Simulation summary

Calculations on ThOs3P2 [P6/mmm, hexagonal] with r²SCAN yield a calculated density of 14.79 g/cc, an energy above the convex hull of competing phases of 196 meV/atom, an atomization energy per atom of 6.72 eV atom⁻¹ and a DOS at EF of 0.38 per eV per atom.